Calculated properties

## La4Mn3O10 (I4/mmm)
PBE+U results
remark: another spin order may be lower
magnetic moment: 13.01 μB per formula unit